At the r2SCAN with HSE06 band edges level, antisite Zn on the Ti sublattice in ZnTiF6 (space group R-3, No. 148) (remark: further charges may be stable) shows a number of unpaired electrons (q = 0) of 2, a number of unpaired electrons (q = -1) of 1 and a number of unpaired electrons (q = -2) of 0.00.
According to r2SCAN+rVV10 with HSE06 band edges, a Co-for-Sb substitution in BaSb2Se4 (space group P21/c, No. 14) (site 4e at 0.4 0.03 0.59) has a number of unpaired electrons (q = 0) of 2, a number of unpaired electrons (q = -1) of 3 and a number of unpaired electrons (q = -2) of 2.
According to r2SCAN with HSE06 band edges, a H interstitial defect in Li2TaNbO6 (space group R3, No. 146) has a number of unpaired electrons (q = +1) of 0.00, a number of unpaired electrons (q = 0) of 1 and a number of unpaired electrons (q = -1) of 0.00.
At the r2SCAN+rVV10 with HSE06 band edges level, a S monovacancy in ZrS2 (space group R-3m, No. 166) (site 6c at 0 0 0.21) (remark: further charges may be stable) shows a number of unpaired electrons (q = +2) of 0.00 and a number of unpaired electrons (q = +1) of 1.
At the r2SCAN with HSE06 band edges level, antisite In on the Ca sublattice in Ca3InP3 (space group Pnma, No. 62) (site 4c at 0.27 0.25 0.29) shows a number of unpaired electrons (q = +1) of 0.00, a number of unpaired electrons (q = 0) of 1 and a number of unpaired electrons (q = -1) of 0.00.
At the r2SCAN with HSE06 band edges level, a H interstitial defect in Cu2HfTe2S (space group C2/m, No. 12) shows a number of unpaired electrons (q = +1) of 0.00 and a number of unpaired electrons (q = 0) of 1.
According to r2SCAN with HSE06 band edges, antisite Ta on the Y sublattice in M'-type YTaO4 has a number of unpaired electrons (q = +2) of 0.00, a number of unpaired electrons (q = +1) of 1, a number of unpaired electrons (q = 0) of 2, a number of unpaired electrons (q = -1) of 1, a number of unpaired electrons (q = -2) of 0.00 and a number of unpaired electrons (q = -3) of 1.
According to r2SCAN with HSE06 band edges, a Hf monovacancy in zircon-type HfSiO4 has a number of unpaired electrons (q = -3) of 1 and a number of unpaired electrons (q = -4) of 0.00.
At the r2SCAN with HSE06 band edges level, antisite Sc on the Nb sublattice in wolframite-type ScNbO4 (remark: further charges may be stable) shows a number of unpaired electrons (q = +3) of 1, a number of unpaired electrons (q = +2) of 0.00, a number of unpaired electrons (q = -1) of 1 and a number of unpaired electrons (q = -2) of 0.00.
According to r2SCAN with HSE06 band edges, N on O's site in AlSnSbO6 (space group P-31c) (remark: further charges may be stable) has a number of unpaired electrons (q = +2) of 1, a number of unpaired electrons (q = 0) of 1 and a number of unpaired electrons (q = -1) of 0.00.
At the r2SCAN with HSE06 band edges level, Zr on Bi's site in BiSnSbO6 (space group P312) shows a number of unpaired electrons (q = +1) of 0.00, a number of unpaired electrons (q = 0) of 1 and a number of unpaired electrons (q = -1) of 0.00.
At the r2SCAN with HSE06 band edges level, an O monovacancy in Ag2ScInO4 (space group P-3m1, No. 164) (site 2d at 1/3 2/3 0.08) (remark: further charges may be stable) shows a number of unpaired electrons (q = +2) of 0.00, a number of unpaired electrons (q = +1) of 1 and a number of unpaired electrons (q = 0) of 0.00.
According to r2SCAN with HSE06 band edges, Zr on Lu's site in LuY3O6 (space group C2) (site 2a at 0 0.5 0) has a number of unpaired electrons (q = +1) of 0.00, a number of unpaired electrons (q = 0) of 1 and a number of unpaired electrons (q = -1) of 0.00.
At the r2SCAN with HSE06 band edges level, Al on Si's site in pyrochlore Sc2Si2O7 (space group Fd-3m) (remark: further charges may be stable) shows a number of unpaired electrons (q = 0) of 1 and a number of unpaired electrons (q = -1) of 0.00.
According to r2SCAN with HSE06 band edges, a Mn-for-Cu substitution in monoclinic Cu2GeS3 (site 4a at 0.0 0.25 0.5) (remark: further charges may be stable) has a number of unpaired electrons (q = +1) of 5.
According to r2SCAN with HSE06 band edges, a Ca monovacancy in heidornite (Na2Ca3B5O8(SO4)2(OH)2Cl) (site 4e at 0 0.39 0.25) has a number of unpaired electrons (q = -1) of 1 and a number of unpaired electrons (q = -2) of 0.00.
According to r2SCAN with HSE06 band edges, In on Cd's site in AgCd2AlS4 (space group I-42m) (remark: further charges may be stable) has a number of unpaired electrons (q = +1) of 0.00 and a number of unpaired electrons (q = 0) of 1.
According to r2SCAN with HSE06 band edges, a Zn monovacancy in Ca3Zn3Te2O12 (space group Ia-3d, No. 230) has a number of unpaired electrons (q = +4) of 0.00, a number of unpaired electrons (q = +2) of 0.00, a number of unpaired electrons (q = +1) of 1, a number of unpaired electrons (q = 0) of 0.00, a number of unpaired electrons (q = -1) of 1 and a number of unpaired electrons (q = -2) of 0.00.
According to r2SCAN with HSE06 band edges, antisite In on the Ca sublattice in Ca3In2Si3O12 garnet has a number of unpaired electrons (q = +1) of 0.00, a number of unpaired electrons (q = 0) of 1 and a number of unpaired electrons (q = -1) of 0.00.
At the r2SCAN with HSE06 band edges level, a K monovacancy in K5Y2Si4O13F (space group P21/m, No. 11) (site 2e at 0.3 0.25 0.49) (remark: further charges may be stable) shows a number of unpaired electrons (q = 0) of 1 and a number of unpaired electrons (q = -1) of 0.00.
According to r2SCAN with HSE06 band edges, a Li-for-Zn substitution in MgZnS2 (space group Pmc21, No. 26) has a number of unpaired electrons (q = +1) of 0.00, a number of unpaired electrons (q = 0) of 1 and a number of unpaired electrons (q = -1) of 0.00.
At the r2SCAN+rVV10 with HSE06 band edges level, an I monovacancy in ReI3 (space group P21/m, No. 11) (site 4f at 0.15 0.59 0.98) (remark: further charges may be stable) shows a number of unpaired electrons (q = +1) of 0.00 and a number of unpaired electrons (q = 0) of 1.
At the r2SCAN+rVV10 with HSE06 band edges level, Cr on Sb's site in Ag3SbSe4 (space group Pmn21) shows a number of unpaired electrons (q = +1) of 0.00, a number of unpaired electrons (q = 0) of 1 and a number of unpaired electrons (q = -1) of 2.
According to r2SCAN+rVV10 with HSE06 band edges, Au vacancy in KAuSe (space group Cmcm) has a number of unpaired electrons (q = +1) of 0.00, a number of unpaired electrons (q = 0) of 1 and a number of unpaired electrons (q = -1) of 0.00.
According to r2SCAN with HSE06 band edges, an O self-interstitial in hexagonal InGaO3 (space group P63/mmc, No. 194) has a number of unpaired electrons (q = +2) of 0.00, a number of unpaired electrons (q = +1) of 1, a number of unpaired electrons (q = 0) of 0.00 and a number of unpaired electrons (q = -2) of 0.00.
At the r2SCAN with HSE06 band edges level, a N-for-O substitution in Y3TaO7 (space group C2221, No. 20) (site 4b at 0 0.43 0.25) shows a number of unpaired electrons (q = +3) of 0.00, a number of unpaired electrons (q = +2) of 1, a number of unpaired electrons (q = +1) of 0.00 and a number of unpaired electrons (q = -1) of 0.00.
According to r2SCAN with HSE06 band edges, a Mn-for-Sn substitution in Sn2O(CN2) (space group Pccn, No. 56) has a number of unpaired electrons (q = +1) of 4, a number of unpaired electrons (q = 0) of 5 and a number of unpaired electrons (q = -1) of 4.
According to r2SCAN with HSE06 band edges, a Mo interstitial defect in diamond cubic Si has a number of unpaired electrons (q = +1) of 1 and a number of unpaired electrons (q = 0) of 0.00.
According to r2SCAN+rVV10 with HSE06 band edges, O on P's site in In7GaP8 (space group F-43m) (site 16e at 0.88 0.88 0.88) has a number of unpaired electrons (q = +1) of 0.00 and a number of unpaired electrons (q = 0) of 1.
At the r2SCAN with HSE06 band edges level, a P self-interstitial in GaAl2P3 (space group Cc, No. 9) shows a number of unpaired electrons (q = +1) of 0.00, a number of unpaired electrons (q = 0) of 1 and a number of unpaired electrons (q = -1) of 0.00.
At the r2SCAN+rVV10 with HSE06 band edges level, Te vacancy in AgGaTe2 (space group I-42d) shows a number of unpaired electrons (q = +2) of 0.00, a number of unpaired electrons (q = 0) of 0.00, a number of unpaired electrons (q = -1) of 1 and a number of unpaired electrons (q = -2) of 0.00.
According to r2SCAN with HSE06 band edges, As on Se's site in FeSbSe (space group P21/c) (remark: Its formation energy is below zero at every Fermi level, so either the crystal takes up this defect in bulk, or a competing phase that would limit it isn't listed) has a number of unpaired electrons (q = 0) of 1 and a number of unpaired electrons (q = -1) of 0.00.